Q: What does DFT (r2SCAN) give for Fe4Ni4N in I4/mmm?
A: The cell volume V (18 atoms) is 192.4 Å³.

Q: What does LAK give for tetragonal PdS?
A: The conventional cell volume (Z = 8) is 296.3 Å³.

Q: What does r2SCANh give for Cs2PbGe in P-42c?
A: The cell volume V (64 atoms) is 2940 Å³.

Task: estimate the DFT (LDA) result for TiPd2 in I4/mmm.
Answer: volume of the conventional unit cell (Z = 2) 86.95 Å³ and volume per atom 14.49 Å³

Q: What does r2SCAN+SOC give for Rb2AuBr in Cmcm?
A: The volume of the conventional unit cell is 627.2 Å³, the number of formula units Z is 4 and the volume per atom is 39.20 Å³.

Task: estimate the DFT (PBEsol) result for MgRhIn2 in Cmcm.
Answer: unit cell volume 314.5 Å³ and number of atoms in the cell 16

Q: What does MACE-MPA-0 (machine-learned potential) give for Ni5Ge3 in Cmmm?
A: The unit-cell volume is 194.5 Å³, the number of formula units Z is 2 and the volume per atom is 12.16 Å³.

Q: What does TPSS give for Ga3AlN2P2 in P3m1?
A: The volume of the unit cell is 124.5 Å³ and the number of formula units Z is 1.

Task: estimate the PET-OMat-S (machine-learned potential) result for Ga4AlSb4As in Imm2.
Answer: conventional cell volume (20 atoms) 575.9 Å³ and volume per atom 28.79 Å³

Task: estimate the optB88-vdW result for PtPbAsO6 in P312.
Answer: unit cell volume (Z = 1) 116.4 Å³

Q: What does DFT (r2SCAN) give for Mn5GaSe8 in F-43m?
A: The unit cell volume is 1242 Å³ and the number of atoms in the cell is 56.

Task: estimate the hybrid DFT (HSE06) result for L12 FePt3 in Pm-3m (remark: not the ground state).
Answer: unit cell volume (4 atoms) 58.87 Å³

Task: estimate the PET-OMat-S (machine-learned potential) result for In2AlN2As in P3m1.
Answer: unit cell volume (Z = 2) 215.8 Å³

Q: What does DFT (PBEsol) give for W2Ag in Fmmm?
A: The cell volume V (Z = 4) is 192.2 Å³.

Task: estimate the PET-OMAD-S (machine-learned potential) result for TaNbN in P3m1.
Answer: unit-cell volume (3 atoms) 39.71 Å³

Q: What does vdW-DF-cx give for HgCdSBr in Cmmm?
A: The conventional cell volume is 848.3 Å³ and the number of formula units Z is 8.